formula  symmetry  functional  enthalpy of formation [eV/atom]
Zr3Ir2PdAl3  P-62m  PBEsol  -0.90
AgLiF4  C2/c  r2SCAN  -1.89
Ga4RhMg3  C2/m  r2SCAN  -0.27
InTiZr4  P4/mmm  r²SCAN+SOC  -0.10